{"compound": "Sr2Mg6IrPt", "space_group": "No. 225", "method": "DFT (r2SCAN)", "mean Bader basin volume (Sr) [Å³]": 24.4, "mean Bader basin volume (Mg) [Å³]": 11.4, "mean Bader basin volume (Ir) [Å³]": 74.4, "mean Bader basin volume (Pt) [Å³]": 70.2}
{"compound": "YCo6P4", "space_group": "No. 187", "method": "DFT (r2SCAN)", "mean Bader basin volume (Y) [Å³]": 12.6, "mean Bader basin volume (Co) [Å³]": 10.2, "mean Bader basin volume (P) [Å³]": 13.8}
{"compound": "C9H11ClCuN6", "space_group": "Pmn21", "method": "r2SCAN+rVV10", "mean Bader basin volume (Cu) [Å³]": 11.0, "mean Bader basin volume (C) [Å³]": 10.5, "mean Bader basin volume (N) [Å³]": 13.3, "mean Bader basin volume (H) [Å³]": 5.6, "mean Bader basin volume (Cl) [Å³]": 34.1}
{"compound": "Ba3ZnGa3", "space_group": "No. 12", "method": "DFT (r2SCAN)", "mean Bader basin volume (Ba) [Å³]": 32.3, "mean Bader basin volume (Zn) [Å³]": 23.7, "mean Bader basin volume (Ga) [Å³]": 33.9}
{"compound": "Pd8Ag2Al", "space_group": "C2/m", "method": "DFT (r2SCAN)", "mean Bader basin volume (Pd) [Å³]": 16.2, "mean Bader basin volume (Ag) [Å³]": 15.2, "mean Bader basin volume (Al) [Å³]": 6.9}
{"compound": "CsErSiS4", "space_group": "P212121", "method": "r2SCAN+rVV10", "mean Bader basin volume (Cs) [Å³]": 37.9, "mean Bader basin volume (Er) [Å³]": 15.0, "mean Bader basin volume (Si) [Å³]": 5.3, "mean Bader basin volume (S) [Å³]": 31.0}
{"compound": "Nb2PtTe6", "space_group": "No. 12", "method": "r2SCAN+rVV10", "mean Bader basin volume (Pt) [Å³]": 23.2, "mean Bader basin volume (Nb) [Å³]": 15.0, "mean Bader basin volume (Te) [Å³]": 32.1}
{"compound": "Ce6Mg23Sb", "space_group": "No. 225", "method": "DFT (r2SCAN)", "mean Bader basin volume (Ce) [Å³]": 28.8, "mean Bader basin volume (Mg) [Å³]": 24.7, "mean Bader basin volume (Sb) [Å³]": 41.5}
{"compound": "Zr5Ru19P12", "space_group": "No. 189", "method": "DFT (r2SCAN)", "mean Bader basin volume (Zr) [Å³]": 13.7, "mean Bader basin volume (Ru) [Å³]": 15.1, "mean Bader basin volume (P) [Å³]": 13.2}
{"compound": "Pr4Mg7Ge6", "space_group": "No. 12", "method": "DFT (r2SCAN)", "mean Bader basin volume (Pr) [Å³]": 23.4, "mean Bader basin volume (Mg) [Å³]": 7.5, "mean Bader basin volume (Ge) [Å³]": 41.5}
{"compound": "ScMnNiSi2", "space_group": "No. 119", "method": "DFT (r2SCAN)", "mean Bader basin volume (Sc) [Å³]": 11.2, "mean Bader basin volume (Mn) [Å³]": 12.3, "mean Bader basin volume (Ni) [Å³]": 14.2, "mean Bader basin volume (Si) [Å³]": 17.6}
{"compound": "ScPtGa", "space_group": "No. 62", "method": "DFT (r2SCAN)", "mean Bader basin volume (Sc) [Å³]": 10.8, "mean Bader basin volume (Pt) [Å³]": 26.0, "mean Bader basin volume (Ga) [Å³]": 14.9}